HSEsol gives fluorite CeO2 a calculated electronic band gap of 3.69 eV. Experimentally, CeO2 (Fm-3m) has a band gap of 3.2 eV (bulk).
MACE-MPA-0 (machine-learned potential) predicts that Zr4V3Fe3W2 in R-3m has an E_f of -0.09 eV atom⁻¹.
r2SCAN with HSE06 band edges predicts that B on Ge's site in Ge7Si25 in P1 (site 1a at 0.87 0.37 0.75) has an acceptor level (0/-) above E_v of 0.03 eV and an acceptor level (0/-) below E_c of 1.03 eV.
HSE06 with spin–orbit coupling predicts that electrons in Zn(NO3)2·2H2O in P21/c (remark: The electrons are so heavy that they may hop rather than move in bands, which the calculation assumes) has a 300 K Seebeck coefficient when doped to 1e+18 carriers per cubic centimeter of -757 μV/K, a 300 K Seebeck coefficient when doped to 1e+19 carriers per cubic centimeter of -559 μV/K, a 300 K Seebeck coefficient when doped to 1e+20 carriers per cubic centimeter of -361 μV/K and a 300 K Seebeck coefficient when doped to 1e+21 carriers per cubic centimeter of -164 μV/K.
r2SCAN meta-GGA predicts that La2Ga6Al in P-3m1 has an unscreened Drude ħω_p of 4.43 eV, an unscreened plasma energy (minimum over polarisation directions) of 3.42 eV, a first (lowest) plasmon energy of 13.57 eV, a plasmonic quality factor −ε_1/ε_2 at 633 nm of 0.09, a solar energy absorption of an opaque layer of 34 % and a luminous transmittance of a 10 nm thick film of 14 %.
PET-MAD, harmonic, on a structure that the potential relaxed and DFT didn't gives Mo2N3Y in P4/mmm, no. 123 a lowest zone-center optical phonon frequency (MLIP, imaginary shown as negative) of 61 cm-1, a highest Γ-point phonon frequency without LO-TO splitting (machine-learning potential) of 568 cm-1, a lowest phonon frequency at cell-doubling wavevectors from a machine-learning potential (negative if imaginary) of -104 cm-1, a frequency of the most unstable phonon mode with a machine-learned interatomic potential (negative, or 0 if all modes are stable) of -104 cm-1 and a MLIP maximum phonon frequency of 758 cm-1.
r2SCAN meta-GGA gives Ca2MgN2 in P21/c a principal component of the electric field gradient at the magnesium site of -1.58 ×10²¹ V/m², a quadrupole asymmetry parameter for magnesium of 0.08, a Mg quadrupolar coupling constant C_Q (absolute value) of 7.62 MHz and a position of the highest-frequency peak in the magnesium NQR spectrum of 2.28 MHz.
r2SCAN+U predicts that Ba2O6PuRb3 in C2/m, no. 12 has an E_f of -2.52 eV atom⁻¹.
HSE06 hybrid DFT predicts that RbAg2InBr6 in R3 has a calculated electronic band gap of 2.33 eV.
r2SCAN meta-GGA predicts that a neutral Fe vacancy in Co3Fe in P4/mmm, no. 123 (Fe-rich) has an unrelaxed formation energy E_f of 2.61 eV and a ΔM_tot of -3.6 μB.
r2SCAN+rVV10 gives KLiSr2I6 in R3 a ΔE_hull of 51 meV per atom, a cohesive energy of the solid of 3.25 eV atom⁻¹, a calculated density of 3.86 g cm⁻³ and a formation energy with SOC of -1.722 eV atom⁻¹.
HSE06 hybrid DFT predicts that wurtzite-kesterite Ag2S4SiZn (+1% uniaxial strain along [001]) has a lattice parameter a of 6.447 Å, a b lattice parameter of 6.575 Å, a unit cell dimension c of 10.30 Å, a calculated density of 4.289 g cm⁻³, a mean nearest-neighbour distance of 2.262 Å and a shortest bond length from Si to its first coordination sphere of 2.130 Å. In the lab, unstrained Ag2S4SiZn (monoclinic, Pc) shows a density of 4.366 g/cm³ (calculated from X-ray cell).
r2SCAN+U predicts that Mn2O3 in R-3 has a ΔE_hull of 29 meV per atom and a calculated density of 5.11 g cm⁻³. Experimentally, Mn2O3 (phase not stated) has a density of 4.8 g/cm³.
r2SCAN+rVV10 gives Br4IK5 in I4/mmm, no. 139 a conduction-band effective mass of 0.39 m_e.
DFT (PBEsol) predicts that P5Pd5Sr4 in Cmcm, no. 63 has an electrical resistivity along the a axis at room temperature of 22 μΩ·cm, a ρ (I ∥ b) at room temperature of 56 μΩ·cm and a c-axis resistivity at room temperature of 78 μΩ·cm.
r2SCAN+rVV10 predicts that B2O6W in C2/m, no. 12 has a ΔE_hull of 126 meV per atom, a cohesive energy of the solid of 6.58 eV atom⁻¹, a calculated density of 4.72 g cm⁻³ and a formation energy with SOC of -2.338 eV atom⁻¹.
r2SCAN+rVV10 gives Hg2MgS3 in Cmc21, no. 36 (at 300 K) a lattice thermal conductivity along the a axis within a single 100 nm grain of 0.41 W/mK, a b-axis lattice thermal conductivity of a single 100 nm grain of 0.45 W/mK and a phonon thermal conductivity in the c direction inside one 100 nm grain of 0.66 W/mK.
DFT (PBEsol) predicts that the (10-10) surface of Sc3NiAu2 in P-3m1 (4.0 Å film) has a density of states within about 0.2 eV of the Fermi energy of 0.999 states/eV per atom.
r2SCAN+rVV10 with HSE06 band edges predicts that C on Bi's site in Ba2MgBiSb in Cmc21 has an acceptor level (0/-) above E_v of 0.65 eV and an acceptor level (0/-) below E_c of 0.55 eV.
HSE06 hybrid DFT gives interstitial C in amorphous ZrO2 (remark: this method failed its lab check; a learned potential made the glass; often metastable) a standard deviation over sites of the +1/0 transition level above the valence band edge of 0.38 eV, a standard deviation over sites of the 0/-1 transition level above the valence band edge of 0.48 eV and a standard deviation over sites of the +1/-1 transition level above the valence band edge of 0.39 eV.
r2SCAN+rVV10 gives BaS2Zn in Pnma, no. 62 an elastic shear modulus of 28 GPa and an E-modulus of 72 GPa.
r2SCAN meta-GGA gives BaNbF6 in P-1 an average niobium spin moment with its induced spin polarisation included of 1 μB.
r2SCAN meta-GGA predicts that Ir2InB in Imm2 has an electron occupation of the 2p subshell per boron atom of 2.4 and an occupied B 2p band center relative to the Fermi level of -5.06 eV.
r2SCAN meta-GGA predicts that Ga3IrLa3Sn2 in P-62m, no. 189 has an electron occupation of the 5d subshell per lanthanum atom of 2.2, an occupied La 5d band center relative to the Fermi level of -2.44 eV, an electron occupation of the 4f subshell per lanthanum atom of 0.2, an occupied La 4f band center relative to the Fermi level of -1.90 eV, an electron occupation of the 5d subshell per iridium atom of 7.9 and an occupied Ir 5d band center relative to the Fermi level of -2.86 eV.
r2SCAN meta-GGA gives Sc2Ta in C2/m, no. 12 a lightness in the CIE L*a*b* color space of 81, an a* (CIELAB colour) of -1, a b* coordinate in CIELAB colour space of 2 and a metric chroma C*_ab of 3.
r2SCAN+U gives Ca2O6WZr in P21/c, no. 14 an RMS atomic displacement (W, a axis, 298 K) of 0.053 Å, an RMS atomic displacement (W, b axis, 298 K) of 0.051 Å, a root-mean-square displacement of tungsten along the c axis at 298 K of 0.054 Å, an RMS atomic displacement (O, a axis, 298 K) of 0.083 Å, an RMS atomic displacement (O, b axis, 298 K) of 0.082 Å and a root-mean-square displacement of oxygen along the c axis at 298 K of 0.085 Å.
r2SCAN+U predicts that Cs2RbV3F12 in P-1 has a highest lattice vibrational frequency of 666 cm-1, a zone-center wavenumber ν_LO of the highest longitudinal mode of 666 cm-1, a first moment of the normalized phonon density of states of 254 cm-1, a first-moment Debye temperature of 487 K, a widest gap in the phonon density of states of 23 cm-1 and a zero-point vibrational energy of 47.2 meV per atom.
DFT-LDA gives Cl4Sb4Se3Te in P3m1, no. 156 (remark: without LO-TO splitting) a highest Γ-point phonon frequency of 222 cm-1.
r2SCAN meta-GGA predicts that MgNiPt2 in P4/mmm, no. 123 has an imaginary dielectric function ε_2 (interband only) at 3 eV of 14 and an imaginary dielectric function ε_2 (interband only) at 5 eV of 6.6.
HSE06 hybrid DFT predicts that GaNb2PbSb2 in P-4m2, no. 115 has a frequency of the lowest Γ-point optical mode (negative values denote imaginary frequencies) of 78.63 cm-1.
HSE06+BSE predicts that Mg3ZnO4 in Pmmm has an E_b (lowest direct exciton) of 0.616 eV and a RI at 589 nm (incl. excitons) of 1.871.
r2SCAN meta-GGA gives Cr2O8RbSc in P-3m1, no. 164 a ΔE_hull of 0.0 meV per atom, a cohesive energy of the solid of 5.25 eV atom⁻¹ and a calculated density of 2.93 g cm⁻³.